Simulation summary

## orthorhombic Al1 Si3 Sr2 (space group Imm2)
r2SCAN results
formation enthalpy: -0.41 eV per atom

## rhombohedral I3 Pb1 Rb1 (space group R-3c)
r²SCAN-L results
remark: doubtful: it includes the strain energy of another functional's geometry
formation enthalpy: -1.24 eV per atom

## monoclinic Al1 Cl4 H1 (space group C2/c)
r²SCAN+rVV10 results
formation enthalpy: -1.39 eV per atom

## orthorhombic Co1 Ni2 Te2 (space group Ibam)
PBEsol results
formation enthalpy: -0.14 eV per atom